First-principles data

Sr2Rh3IrGe4 in P-4m2; r2SCAN; energy above hull 0.0 meV/atom; cohesive energy 5.08 eV/atom; states at Fermi level 0.25 per eV per atom; unenhanced Sommerfeld coefficient 6.0 mJ/(mol K²); density 8.42 g/cm³; formation energy with spin-orbit coupling -0.816 eV/atom